DFT results

formula & symmetry & case & method & remark & solution energy at the solubility limit [eV] & volume difference relative to the pure host [Å³ per solute atom] \\
\hline
ordered Zr₀.₂₅Ti₀.₇₅N & Pm-3m & dilute oxygen replacing nitrogen & r2SCAN & - & 0.29 & 1.7 \\
NbAs & I4₁md & dilute solid solution of vanadium & r2SCAN & it replaces Nb & 0.48 & -4.6 \\